Simulation summary

PBEsol gives NiAs-type niobium(II) sulfide (space group P6₃/mmc) a volume of the conventional unit cell (Z = 2) of 60.54 Å³.
r²SCAN gives K2La4Ti4O15 (space group P4/mmm) a unit cell volume (25 atoms) of 352.5 Å³.
PBE gives UAs (space group Pm-3m) a cell volume of 43.32 Å³, a number of atoms in the cell of 2 and a volume per atom of 21.66 Å³.
GFN1-xTB (tight binding) predicts that orthorhombic indium monophosphide (space group Cmc2₁) has a unit cell volume of 213.7 Å³ and a number of atoms in the cell of 8.
r2SCAN+U predicts that orthorhombic CrF₈InNa₂ (space group Cmmm) has a cell volume (24 atoms) of 320.6 Å³ and a volume per atom of 13.36 Å³.
r²SCAN gives kukharenkoite-(La) (Ba₂C₃FLaO₉) a cell volume V of 436.8 Å³, a number of atoms in the cell of 32 and a volume per atom of 13.65 Å³.
HSE06 predicts that orthorhombic CMo₂Si (space group Imm2) has a unit cell volume (Z = 2) of 94.01 Å³.
PBEsol gives tetragonal Al₂Cr (space group I4₁/amd) a unit cell volume (Z = 8) of 337.3 Å³.
r²SCAN gives orthorhombic GaN₃Sc₂ (space group Imm2) a unit cell volume of 418.7 Å³, a number of formula units Z of 6 and a volume per atom of 11.63 Å³.
r²SCAN predicts that tetragonal CaHgPb₂ (space group P4/mmm) has a volume of the unit cell (Z = 1) of 110.8 Å³.
r²SCAN gives tetragonal Ca₂MgS₇Si₂ (space group P4̄2₁m) a volume of the conventional unit cell (Z = 2) of 564.1 Å³ and a volume per atom of 23.50 Å³.
WC predicts that orthorhombic AuBrRb₂ (space group Cmcm) has a cell volume V (16 atoms) of 603.4 Å³ and a volume per atom of 37.71 Å³.
r2SCAN+rVV10 gives monoclinic AuGeP (space group P2₁/c) a cell volume V (12 atoms) of 235.7 Å³.
optB88-vdW gives fcc copper a unit-cell volume (4 atoms) of 48.85 Å³.
PET-OMat-S (machine-learned potential) gives orthorhombic BeO₃Zn₂ (space group Cmc2₁) a cell volume of 246.2 Å³ and a number of formula units Z of 4.
r²SCAN predicts that La4Ce3TbN8 (space group R-3m) has a volume of the unit cell (hexagonal axes, Z = 3) of 822.7 Å³.
r²SCAN predicts that monoclinic CeRuSn (space group C2/m) has a volume of the conventional unit cell (12 atoms) of 274.6 Å³.
SevenNet-0 (machine-learned potential) predicts that orthorhombic AlCo₂Ti₂ (space group Immm) has a unit cell volume of 137.1 Å³ and a number of atoms in the cell of 10.
r²SCAN predicts that Y2ZnO2 (space group I4/mmm) has a unit-cell volume of 180.7 Å³ and a number of formula units Z of 2.
HISS gives BeP2 (space group C2/c) a unit cell volume of 746.6 Å³ and a number of atoms in the cell of 48.
r²SCAN gives monoclinic CaHf₄N₆ (space group P2/m) a unit cell volume of 150.7 Å³ and a number of formula units Z of 1.
optB86b-vdW gives α-trilithium nitride a unit cell volume (Z = 1) of 43.96 Å³.
PBEsol gives orthorhombic magnesium selenate (space group Cmcm) a volume of the conventional unit cell (24 atoms) of 292.4 Å³ and a volume per atom of 12.18 Å³.
r2SCAN+D3(BJ) predicts that monoclinic SSe₃Si₂ (space group P2₁) has a cell volume V of 307.1 Å³ and a number of atoms in the cell of 12.
PBE predicts that tetragonal Al₂MgSe₄ (space group I4̄) has a unit cell volume of 366.4 Å³ and a number of atoms in the cell of 14.
PBEsol gives B3Al5As3P5 (space group R3m) a unit cell volume (hexagonal axes, Z = 3) of 856.0 Å³ and a volume per atom of 17.83 Å³.
PET-MAD-S 1.6 (machine-learned potential) gives monoclinic Pd₂Rh (space group C2/m) a conventional cell volume (12 atoms) of 173.9 Å³.
PET-OMat-S (machine-learned potential) gives B4 zinc monoxide a cell volume V (Z = 2) of 49.64 Å³.
PBE predicts that Co2ScSi2 (space group I4/mmm) has a unit cell volume of 136.6 Å³ and a number of atoms in the cell of 10.
PET-OMAD-S (machine-learned potential) gives rhombohedral Cd₄Mg₃S₅Se₂ (space group R3m) a unit cell volume (hexagonal axes) of 1041 Å³ and a number of atoms in the cell of 42.
r²SCAN gives hexagonal OsPTi (space group P6̄2m) a volume of the conventional unit cell (9 atoms) of 124.9 Å³.
LDA predicts that tetragonal AlAsGa₂Sb₂ (space group I4̄m2) has a conventional cell volume of 251.8 Å³ and a number of formula units Z of 2.